Within r2SCAN+rVV10, LiTl2AgTe4 (I-4) is found to have a nearest neighbours (Li–Te) of 2.73 Å, a nearest neighbours (Ag–Te) of 2.77 Å and a nearest neighbours (Tl–Te) of 2.87 Å.
Within DD-RSH-CAM, the point defect Li_Mg in corundum-type Mg₄O₉Ta₂ (Wyckoff position 4d (1/3, 2/3, 0.31)) is found to have an emission width at 300 K (electron capture at charge 0) of 0.87 eV.
Within DFT-PBEsol, ZnSiN2 (I-42d) (+2% biaxial strain in the (110) plane) is found to have a lowest optical phonon at the zone centre (negative if imaginary) of 170.9 cm⁻¹.
A randomly mixed alloy of (Bi₀.₁As₀.₉)₂Te₃ (R3̄m, #166) was studied in r2SCAN+rVV10, where its volume equals 30 Å³/atom.